Computed values

- C2H3KN8O2 in P-1: r²SCAN+rVV10 F_vib(50 K) 163 meV per atom, F_vib(100 K) 162 meV per atom, F_vib(200 K) 154 meV per atom, F_vib(298 K) 143 meV per atom, F_vib(600 K) 84 meV per atom, F_vib(1000 K) -35 meV per atom
- CoSiO3 in Pbca: r²SCAN+U F_vib(50 K) 86 meV per atom, F_vib(100 K) 85 meV per atom, F_vib(200 K) 79 meV per atom, F_vib(298 K) 66 meV per atom, F_vib(600 K) -6 meV per atom, F_vib(1000 K) -154 meV per atom
- Ti4V2O9 in Cc: r²SCAN+U F_vib(50 K) 69 meV per atom, F_vib(100 K) 68 meV per atom, F_vib(200 K) 62 meV per atom, F_vib(298 K) 49 meV per atom, F_vib(600 K) -28 meV per atom, F_vib(1000 K) -185 meV per atom
- As4S4 in C2/c: r²SCAN+rVV10 F_vib(50 K) 37 meV per atom, F_vib(100 K) 32 meV per atom, F_vib(200 K) 12 meV per atom, F_vib(298 K) -18 meV per atom, F_vib(600 K) -151 meV per atom, F_vib(1000 K) -385 meV per atom
- PbVO3 in P4mm: r²SCAN+U F_vib(50 K) 60 meV per atom, F_vib(100 K) 58 meV per atom, F_vib(200 K) 46 meV per atom, F_vib(298 K) 26 meV per atom, F_vib(600 K) -73 meV per atom, F_vib(1000 K) -259 meV per atom
- Ag2CdSiSe4 in I-42m: r²SCAN+rVV10 F_vib(50 K) 26 meV per atom, F_vib(100 K) 18 meV per atom, F_vib(200 K) -9 meV per atom, F_vib(298 K) -47 meV per atom, F_vib(600 K) -208 meV per atom, F_vib(1000 K) -480 meV per atom
- TbH2Br in R-3m: r²SCAN+rVV10 F_vib(50 K) 105 meV per atom, F_vib(100 K) 103 meV per atom, F_vib(200 K) 91 meV per atom, F_vib(298 K) 72 meV per atom, F_vib(600 K) -13 meV per atom, F_vib(1000 K) -175 meV per atom
- CrB-type HfPt: DFT-r2SCAN F_vib(50 K) 20 meV per atom, F_vib(100 K) 14 meV per atom, F_vib(200 K) -12 meV per atom, F_vib(298 K) -50 meV per atom, F_vib(600 K) -210 meV per atom, F_vib(1000 K) -482 meV per atom
- Ba7Ga(BO3)6 in R-3: DFT-r2SCAN F_vib(50 K) 79 meV per atom, F_vib(100 K) 77 meV per atom, F_vib(200 K) 64 meV per atom, F_vib(298 K) 44 meV per atom, F_vib(600 K) -50 meV per atom, F_vib(1000 K) -227 meV per atom
- CaCu5-type SrCu5: DFT-r2SCAN F_vib(50 K) 26 meV per atom, F_vib(100 K) 21 meV per atom, F_vib(200 K) 0.0 meV per atom, F_vib(298 K) -33 meV per atom, F_vib(600 K) -177 meV per atom, F_vib(1000 K) -428 meV per atom
- τ-Ni20Al3B6: DFT-r2SCAN F_vib(50 K) 54 meV per atom, F_vib(100 K) 52 meV per atom, F_vib(200 K) 42 meV per atom, F_vib(298 K) 24 meV per atom, F_vib(600 K) -72 meV per atom, F_vib(1000 K) -255 meV per atom
- CaTi3O7 in Pnma: DFT-r2SCAN F_vib(50 K) 73 meV per atom, F_vib(100 K) 72 meV per atom, F_vib(200 K) 64 meV per atom, F_vib(298 K) 49 meV per atom, F_vib(600 K) -32 meV per atom, F_vib(1000 K) -194 meV per atom
- Si-wadeite (K2Si4O9): DFT-r2SCAN F_vib(50 K) 91 meV per atom, F_vib(100 K) 90 meV per atom, F_vib(200 K) 83 meV per atom, F_vib(298 K) 69 meV per atom, F_vib(600 K) -3 meV per atom, F_vib(1000 K) -150 meV per atom
- Tl2Zr3OF12 in R-3m: DFT-r2SCAN F_vib(50 K) 50 meV per atom, F_vib(100 K) 46 meV per atom, F_vib(200 K) 32 meV per atom, F_vib(298 K) 9 meV per atom, F_vib(600 K) -101 meV per atom, F_vib(1000 K) -305 meV per atom
- Tl3VO4 in Imm2: DFT-r2SCAN F_vib(50 K) 44 meV per atom, F_vib(100 K) 37 meV per atom, F_vib(200 K) 11 meV per atom, F_vib(298 K) -23 meV per atom, F_vib(600 K) -169 meV per atom, F_vib(1000 K) -418 meV per atom
- MgSn(PO4)2 in C2/m: DFT-r2SCAN F_vib(50 K) 94 meV per atom, F_vib(100 K) 93 meV per atom, F_vib(200 K) 87 meV per atom, F_vib(298 K) 75 meV per atom, F_vib(600 K) 7 meV per atom, F_vib(1000 K) -135 meV per atom
- Li2AlO(BO3) in P2_1/c: DFT-r2SCAN F_vib(50 K) 99 meV per atom, F_vib(100 K) 98 meV per atom, F_vib(200 K) 93 meV per atom, F_vib(298 K) 82 meV per atom, F_vib(600 K) 20 meV per atom, F_vib(1000 K) -114 meV per atom
- quadruple perovskite YCu3Fe4O12 in Im-3: r²SCAN+U F_vib(50 K) 67 meV per atom, F_vib(100 K) 66 meV per atom, F_vib(200 K) 59 meV per atom, F_vib(298 K) 44 meV per atom, F_vib(600 K) -37 meV per atom, F_vib(1000 K) -201 meV per atom
- HgZnS2 in Cm: DFT-r2SCAN F_vib(50 K) 31 meV per atom, F_vib(100 K) 25 meV per atom, F_vib(200 K) 2 meV per atom, F_vib(298 K) -31 meV per atom, F_vib(600 K) -176 meV per atom, F_vib(1000 K) -427 meV per atom
- Mg4TeSe3 in R3m: r²SCAN+rVV10 F_vib(50 K) 33 meV per atom, F_vib(100 K) 29 meV per atom, F_vib(200 K) 9 meV per atom, F_vib(298 K) -21 meV per atom, F_vib(600 K) -155 meV per atom, F_vib(1000 K) -391 meV per atom
- Lu3CuO6 in P-1: DFT-r2SCAN F_vib(50 K) 61 meV per atom, F_vib(100 K) 59 meV per atom, F_vib(200 K) 49 meV per atom, F_vib(298 K) 30 meV per atom, F_vib(600 K) -63 meV per atom, F_vib(1000 K) -242 meV per atom
- PdTiO4 in Cmmm: DFT-r2SCAN F_vib(50 K) 74 meV per atom, F_vib(100 K) 73 meV per atom, F_vib(200 K) 66 meV per atom, F_vib(298 K) 53 meV per atom, F_vib(600 K) -23 meV per atom, F_vib(1000 K) -177 meV per atom
- Ag2TeSeS2 in Cc: r²SCAN+rVV10 F_vib(50 K) 24 meV per atom, F_vib(100 K) 16 meV per atom, F_vib(200 K) -12 meV per atom, F_vib(298 K) -51 meV per atom, F_vib(600 K) -214 meV per atom, F_vib(1000 K) -491 meV per atom
- PrNi2B2C in I4/mmm: DFT-r2SCAN F_vib(50 K) 68 meV per atom, F_vib(100 K) 67 meV per atom, F_vib(200 K) 57 meV per atom, F_vib(298 K) 39 meV per atom, F_vib(600 K) -51 meV per atom, F_vib(1000 K) -225 meV per atom